DFT (PBEsol) gives tetragonal Al3W2 (space group #139) a lowest optical phonon at the zone centre (negative if imaginary) of 113.2 cm⁻¹.
DFT (PBEsol) predicts that t-HfO2 (+1.5% shear strain between [001] and [100]) has a mean electronic relative permittivity of 5.132. Measurements on unstrained HfO2 (phase not stated) find an electronic permittivity of 4 (from refractive index squared).
r²SCAN+U+rVV10 predicts that MoCl2 (space group I4/mmm) has a largest atomic moment of 2.56 μB and a magnetisation of 0.00 T.
DFT (r2SCAN) predicts that cubic Ga2Au (space group #225) (+2.4% uniaxial strain along [001]) has a lowest optical phonon at the zone centre (negative if imaginary) of 129.5 cm⁻¹.
DFT-LDA gives cubic Al2NiMo (space group #225) a lowest optical phonon at the zone centre (negative if imaginary) of 185.5 cm⁻¹.
DFT (r2SCAN) gives Heusler InAg2Dy a density of 9.82 g/cm³, an energy above competing phases of -35 meV/atom and a states at Fermi level of 0.33 per eV per atom.
DFT (r2SCAN) predicts that cubic Laves phase Pt2Y has a formation energy of -1.2 eV per atom.
r²SCAN+rVV10 gives rhombohedral PbSe (space group #161) a formation energy of -0.5 eV per atom. Measurements on PbSe (clausthalite, Fm-3m) find a formation enthalpy of -24.6 kcal/mol.